Q: What does r2SCAN give for Li3UN3 in Pm-3m?
A: The V/N is 12 Å³/atom.